the magnesium antimonide (0001)/germanium (111) interface was studied in r2SCAN+rVV10 with HSE06 band edges, where its valence band step from the substrate to the film equals -0.173 eV and its conduction band step from the substrate to the film equals -0.326 eV.
Within r2SCAN+rVV10 with HSE06 band edges, the lutetium oxide (110)/zinc selenide (110) interface is found to have a valence band step from the substrate to the film of -1.38 eV and a conduction band step from the substrate to the film of 1.99 eV.
Within r2SCAN+rVV10 with HSE06 band edges, Aea2 Si2CN4(100) on Fm-3m RbI(100) is found to have a valence band step from the substrate to the film of -1.82 eV and a conduction band step from the substrate to the film of -0.654 eV.
the nickel tungstate (010)/zinc tungstate (010) interface was studied in r2SCAN+rVV10 with HSE06 band edges, where its valence band step from the substrate to the film equals 0.818 eV and its conduction band step from the substrate to the film equals 0.357 eV.
the potassium iodide (110)/tungsten diselenide (0001) interface was studied in r2SCAN+rVV10 with HSE06 band edges, where its valence band step from the substrate to the film equals -0.917 eV and its conduction band step from the substrate to the film equals 2.38 eV.
the barium stannate (110)/AlWO4 (20-1) interface was studied in r2SCAN+rVV10 with HSE06 band edges, where its valence band step from the substrate to the film equals -0.65 eV and its conduction band step from the substrate to the film equals -0.39 eV.
Within r2SCAN+rVV10 with HSE06 band edges, the Ca4As2O (001)/bismuth telluride (0001) interface is found to have a valence band step from the substrate to the film of 0.769 eV and a conduction band step from the substrate to the film of 2.37 eV.
the YCuO2 (11-20)/barium zirconate (100) interface, coincidence cell 2 was studied in r2SCAN+rVV10 with HSE06 band edges, where its valence band step from the substrate to the film equals 1.71 eV and its conduction band step from the substrate to the film equals 0.956 eV.
the bismuth selenide (0001)/RuGa2 (001) interface was studied in r2SCAN+rVV10 with HSE06 band edges, where its valence band step from the substrate to the film equals -1.21 eV.
Within r2SCAN+rVV10 with HSE06 band edges, the potassium cuprate(III) (010)/molybdenum diselenide (0001) interface is found to have a valence band step from the substrate to the film of -0.128 eV and a conduction band step from the substrate to the film of 1.41 eV.
Within r2SCAN+rVV10 with HSE06 band edges, the hexagonal silicon nitride (10-10)/barium peroxide (001) interface is found to have a valence band step from the substrate to the film of 0.171 eV and a conduction band step from the substrate to the film of 2.11 eV.
Within r2SCAN+rVV10 with HSE06 band edges, Fm-3m PbS(111) on Cmc21 ZrGeTe4(010) is found to have a valence band step from the substrate to the film of 0.506 eV and a conduction band step from the substrate to the film of 0.311 eV.
Within r2SCAN+rVV10 with HSE06 band edges, the Ga2AsP (112) [zincblende (110)]/germanium (110) interface, coincidence cell 2 (remark: not checked against measurements) is found to have a valence band step from the substrate to the film of -0.79 eV and a conduction band step from the substrate to the film of 0.30 eV.
Within r2SCAN+rVV10 with HSE06 band edges, Fm-3m CdO(100) on R3m InSe(0001) is found to have a valence band step from the substrate to the film of 0.24 eV and a conduction band step from the substrate to the film of 0.00 eV.
the RbLaS2 (10-14)/tetragonal barium titanate (100) interface was studied in r2SCAN+rVV10 with HSE06 band edges, where its valence band step from the substrate to the film equals 1.44 eV and its conduction band step from the substrate to the film equals 1.58 eV.
the neodymium diselenide (100)/CZTSe (001) interface was studied in r2SCAN+rVV10 with HSE06 band edges (remark: 4f levels left out), where its valence band step from the substrate to the film equals -0.0210 eV and its conduction band step from the substrate to the film equals -0.340 eV.